First-principles data

compound	symmetry	theory	remark	net magnetic moment [μB per formula unit]
Hf3Hg2C2	R-3m	SCAN	-	0.00
BiReO4	Cmcm	r2SCAN+rVV10	-	0.00
tetragonal Ni<sub>7</sub>Al	I4/mmm, tetragonal	MS0	-	4.32
hexagonal CaP	P-62m, hexagonal	HSEsol	-	0.00
trigonal Ni<sub>15</sub>Ti<sub>4</sub>O<sub>24</sub>	P-3m1, trigonal	r²SCAN	-	16.00
orthorhombic Er<sub>5</sub>As<sub>4</sub>Se	Immm, orthorhombic	r2SCAN+rVV10	4f moments left out	0.00
YCd	Cmcm	r²SCAN	-	0.39
orthorhombic SrSnS<sub>3</sub>	Pnma, orthorhombic	r²SCAN	-	0.00
tetragonal Fe<sub>2</sub>NiPd	P4/nmm, tetragonal	HSE	another spin order may be lower	7.34
tetragonal Rb<sub>2</sub>CdCl<sub>4</sub>	I4/mmm, tetragonal	r2SCAN+rVV10	-	0.00
orthorhombic NiSeO<sub>3</sub>	Pnma, orthorhombic	r²SCAN	not the ground state	2.0
hexagonal SrFe<sub>2</sub>O<sub>6</sub>	P6<sub>3</sub>/mcm, hexagonal	r²SCAN	not the ground state	6.00
MgPd5Ag2	I4/mmm	r²SCAN	-	0.00
tetragonal Ca<sub>3</sub>Ga<sub>2</sub>Sn<sub>3</sub>O<sub>12</sub>	I-42d, tetragonal	r²SCAN	-	0.00
monoclinic FeSc<sub>3</sub>O<sub>6</sub>	C2/c, monoclinic	r2SCAN+U	-	0.00
tetragonal Y<sub>5</sub>ZrAg<sub>4</sub>	P4/mmm, tetragonal	r²SCAN	-	0.00